Cs8CmO6 (P-1) / HSE / calculated least direct gap 1.86 eV / calculated band gap with spin-orbit coupling 1.79 eV
Tl3IBrF (P21/m) / HSE / calculated least direct gap 3.28 eV / calculated band gap with spin-orbit coupling 2.93 eV / calculated least direct gap with spin-orbit coupling 3.02 eV